First-principles data

Within r2SCAN with HSE06's shift, melt-quenched amorphous Ge25Se37Te38 (remark: a learned potential made the glass) is found to have a refractive index n at λ = 1550 nm of 3.207.
Within r2SCAN with HSE06's shift, melt-quenched amorphous Ge12S34Se54 (remark: a learned potential made the glass) is found to have a refractive index n at λ = 1550 nm of 2.367.
amorphous Ge28Se62S10 was studied in r2SCAN with HSE06's shift (remark: a learned potential made the glass), where its refractive index n at λ = 1550 nm equals 2.328.
Within r2SCAN with HSE06's shift, melt-quenched amorphous Ge25Sb21Se54 (remark: a learned potential made the glass) is found to have a refractive index n at λ = 1550 nm of 3.394.
melt-quenched amorphous As15Sb38Se47 was studied in r2SCAN with HSE06's shift (remark: a learned potential made the glass), where its refractive index n at λ = 1550 nm equals 3.640.
melt-quenched amorphous Ag20Se24Te56 was studied in r2SCAN with HSE06's shift (remark: a learned potential made the glass), where its refractive index n at λ = 1550 nm equals 5.080.
Within r2SCAN with HSE06's shift, melt-quenched amorphous Ge6Se57Te37 (remark: a learned potential made the glass) is found to have a refractive index n at λ = 1550 nm of 3.568.
melt-quenched amorphous Ge44Sb5Se23Te28 was studied in r2SCAN with HSE06's shift (remark: a learned potential made the glass), where its refractive index n at λ = 1550 nm equals 4.295.
Within r2SCAN with HSE06's shift, melt-quenched amorphous As23Se36Te41 (remark: a learned potential made the glass) is found to have a refractive index n at λ = 1550 nm of 3.857.